cubic InN by r²SCAN+rVV10 -> ρ 6.91 g/cm³, energy relative to competing phases 13 meV atom⁻¹, cohesive energy of the solid 3.86 eV per atom, DOS at E_F 0.00 per eV per atom; vs experiment: density = 6.97 g/cm³ (cubic, X-ray); InN (wurtzite, P63mc): cohesive energy = 3.98 eV per atom
Mn2NiIr (P4/mmm) by DFT (r2SCAN) -> ρ 11.68 g/cm³, energy relative to competing phases 7 meV atom⁻¹, cohesive energy of the solid 4.93 eV per atom, DOS at E_F 0.86 per eV per atom